{"compound": "Ga3Mo2Zr3B", "space_group": "P63/mcm", "method": "a learned potential, quasi-harmonic to first order, at constant pressure, on a structure that the potential relaxed and DFT didn't", "MLIP-predicted specific heat at constant pressure at 300 K [J/(mol K)]": 204.3}
{"compound": "NiMgN", "space_group": "P42/mmc", "method": "a learned potential, quasi-harmonic to first order, at constant pressure, on a structure that the potential relaxed and DFT didn't", "MLIP-predicted specific heat at constant pressure at 300 K [J/(mol K)]": 61.5}